Computed values

DFT (r2SCAN) predicts that CoNiZnSi [F-43m] (remark: doubtful; another spin order may be lower) has a net magnetic moment of 1.36 μB per formula unit.
optB86b-vdW gives Heusler Co2MnGa [Fm-3m] a net magnetic moment of 4.07 μB per formula unit.
r2SCAN+U predicts that Mn5Sc3Ti4O16 [P1] has a net magnetic moment of 12.00 μB per formula unit.
DFT (r2SCAN) gives La2Ta17 [I4/mmm] a net magnetic moment of 0.61 μB per formula unit.
r2SCAN+rVV10 predicts that Li3Cu2Al3Se6I2 [I-43m] has a net magnetic moment of 0.00 μB per formula unit.
DFT (r2SCAN) gives Cu6Cr3RhMo4O24 [P1] a net magnetic moment of 3.00 μB per formula unit.
BEEF-vdW gives Mn4VFeGe2N2 [I422] (remark: doubtful; another spin order may be lower) a net magnetic moment of 9.12 μB per formula unit.
DFT (LDA) predicts that CoRu [R-3m] (remark: not the ground state) has a net magnetic moment of 0.00 μB per formula unit.
DFT (r2SCAN) predicts that BaLaCu4O8 [Pmmm] (remark: the magnetic order is undecided) has a net magnetic moment of 1.00 μB per formula unit.
DFT (r2SCAN) predicts that Co9AgCu2 [P-1] (remark: another spin order may be lower) has a net magnetic moment of 16.93 μB per formula unit.
DFT (r2SCAN) predicts that Pd6Sn5Sb [Pmn2_1] has a net magnetic moment of 0.00 μB per formula unit.
DFT (r2SCAN) gives LiSrCaMg2AlN4 [P2/m] a net magnetic moment of 0.00 μB per formula unit.
DFT (r2SCAN) gives Ti3Fe3GaGe2 [P-62m] a net magnetic moment of 0.00 μB per formula unit.
DFT-PBEsol predicts that TcRu2RhB4 [P-6m2] has a net magnetic moment of 0.00 μB per formula unit.
DFT (LDA) predicts that RuCo2Ni2 [C2/m] (remark: another spin order may be lower) has a net magnetic moment of 4.08 μB per formula unit.
DFT (r2SCAN) predicts that TlMgGaO4 [R3m] has a net magnetic moment of 0.00 μB per formula unit.